Crystal; Space group; expt.; Functional; Remark; ΔEf [eV per atom]
ZnKRbO2; #107; -; BLYP; -; -1.46
SnCu2Y; #194; -; r²SCAN; -; -0.43
Ga2Zn3Cu4; #166; -; r²SCAN; -; -0.10
PInO3; #62; -; GGA-PBEsol; -; -1.69
MoSc3N4; #13; -; r2SCAN+rVV10; -; -1.85
Ag2PtZrO5; Pnma; -; r²SCAN; -; -1.44
Sc2NH2; #164; -; r²SCAN; -; -1.32
C2O6BF9Cl2; #5; -; r2SCAN+D4; -; -1.41
Sc2Zn2O5; #7; -; r²SCAN; -; -2.83
Zn3Cs2Te4; #72; -; r²SCAN; -; -0.87
Pt14CrNb; #2; -; GGA-PBEsol; -; -0.25
EuBa6Cl2F12; #174; -; r²SCAN; -; -4.00
AuLaSrTe3; #62; -; r2SCAN+rVV10; -; -1.46
Hf3S4Se2; #156; -; HSE06+D3(BJ); -; -1.76
Sn3Zr2S4Se6; #156; -; PET-OMat-S+D3(BJ) (machine-learned potential); -; -0.85
VLa2LiO6; #2; -; r²SCAN; -; -3.25
Ga2FeLa; #65; -; r²SCAN; -; -0.45
In5Sn; C2/m; -; r²SCAN; -; 0.02
Cu2SiTe3; Cmc21; -; r²SCAN; -; -0.10
Co9WV2; #160; -; r²SCAN; -; 0.01
NiAs-type MoN; -; MoN (phase not stated): formation enthalpy -17 kcal/mol; r²SCAN; -; -0.48
ZnRu2W; #123; -; MACE-MPA-0 (machine-learned potential); -; -0.09
SrFe12O19; P63/mmc; -; revPBE; -; -1.26
3R-FeCuO2; -; formation enthalpy -127.3 kcal/mol, or -1.38 eV/atom (single crystal, 298 K); B3LYP; -; -1.35
MnAl2; Pnma; -; r²SCAN; -; -0.25
MgCd4Se5; I-4; -; PET-OMAD-S (machine-learned potential); -; -0.69
LaRh2B2N; I4/mmm; -; BLYP; doubtful: it includes the strain energy of another functional's geometry; -0.99
HoCuGe; P63/mmc; -; r²SCAN; -; -0.77
SnPt4Ca2Si3; #115; -; r²SCAN; -; -0.93
Ta3AsP2; #43; -; GAM; -; -0.46
Pd4Te; Fdd2; -; r²SCAN; -; -0.19
Cs2AgCuF6; I4/mmm; -; r2SCAN+U; -; -2.23